Q: What does r2SCAN + spin-orbit coupling give for intermetallic Sc4TiAl3 (space group No. 123)?
A: The orbital moments (spins along c, Ti) is -0.016 μB.

Task: estimate the r2SCAN+rVV10 result for C24H26N8 (space group No. 2).
Answer: nearest neighbours (C–H) 1.08 Å and nearest neighbours (C–N) 1.32 Å

Task: estimate the r2SCAN shifted to the HSE06 gap result for Pb2UTeO8 (space group No. 14).
Answer: refractive index at long wavelengths 2.11, electronic permittivity 4.47, refractive index at 589 nm 2.17, birefringence at long wavelengths 0.106, birefringence at 589 nm 0.103 and Abbe number 26

Q: What does DFT-r2SCAN give for Sc3Mn3Al7Si5 (space group P63/mmc)?
A: The electrons per atom (filled shells, Sc 3d) is 2.0, the band centre from the Fermi level (filled shells, Sc 3d) is -2.50 eV, the electrons per atom (filled shells, Mn 3d) is 6.2, the band centre from the Fermi level (filled shells, Mn 3d) is -1.71 eV, the electrons per atom (filled shells, Al 3p) is 2.2 and the band centre from the Fermi level (filled shells, Al 3p) is -4.26 eV.

Q: What does PBEsol+DMFT give for PtPdGe (platinum palladium germanide) (space group No. 129)?
A: The largest lasting moment of a d shell in the paramagnet is 0.000 μB, the largest instantaneous moment of a d shell is 0.723 μB and the mass enhancement of the quasiparticles is 1.008.

Task: estimate the DFT-r2SCAN result for ZrMn6Ge6 (zirconium manganese germanide) (space group No. 191).
Answer: interband ε2 (0.5 eV) 41, interband ε2 (0.75 eV) 38, interband ε2 (1 eV) 35, interband ε2 (1.25 eV) 36, interband ε2 (1.5 eV) 34 and interband ε2 (2 eV) 23

Q: What does r2SCAN+rVV10 with HSE06 band edges give for cuprite Cu2O(110) with an orthorhombic CaB2O4(001) overlayer?
A: The valence offset (film less substrate) is -3.97 eV and the conduction offset (film less substrate) is 1.30 eV.

Q: What does r2SCAN+rVV10 give for a cubic RhSi(100)/hexagonal Ti(10-10) stack?
A: The work of separation is 4.04 J/m², the shortest distance across is 2.44 Å and the contact potential is 0.70 eV.